Computed values

Q: What does rev-vdW-DF2 give for HfS$_{2}$Cl$_{2}$ (space group #12)?
A: The unit cell volume is 459.4 Å³ and the number of formula units Z is 4.

Task: estimate the WC result for Si$_{3}$Ge$_{2}$Sn (space group #156).
Answer: volume of the conventional unit cell (Z = 1) 138.5 Å³

Q: What does DFT (r2SCAN) give for TlSn2TeSe2 (space group Imm2)?
A: The cell volume V is 360.0 Å³, the number of atoms in the cell is 12 and the volume per atom is 30.00 Å³.

Task: estimate the DFT (r2SCAN) result for Ga$_{16}$Co$_{47}$Ta (space group #42).
Answer: cell volume V (256 atoms) 2972 Å³

Q: What does DFT-PBEsol give for Na2CaGeCl6 (space group R3)?
A: The volume of the unit cell (hexagonal axes, Z = 3) is 758.6 Å³.

Task: estimate the DFT (r2SCAN) result for Sc$_{2}$GeTe (space group #194).
Answer: conventional cell volume (8 atoms) 187.3 Å³

Task: estimate the PET-OMat-S (machine-learned potential) result for Cd2CrAl3O8 (space group R-3m).
Answer: volume of the conventional unit cell (hexagonal axes, Z = 3) 467.2 Å³

Q: What does Tersoff (force field) give for zincite (zinc monoxide)?
A: The conventional cell volume is 47.17 Å³ and the number of atoms in the cell is 4.

Q: What does r2SCAN+U give for Mg4VO5 (space group I4/m)?
A: The conventional cell volume (Z = 2) is 189.8 Å³ and the volume per atom is 9.490 Å³.

Q: What does r2SCAN+rVV10 give for BiIn$_{2}$Sb (space group #122)?
A: The cell volume V (16 atoms) is 579.4 Å³.

Q: What does r2SCAN+rVV10 give for WHg$_{12}$Mg$_{3}$S$_{16}$ (space group #217)?
A: The unit cell volume is 1598 Å³ and the number of atoms in the cell is 64.

Task: estimate the DFT-PBEsol result for SrAg3Al2 (space group P6/mmm).
Answer: cell volume (Z = 1) 120.7 Å³ and volume per atom 20.11 Å³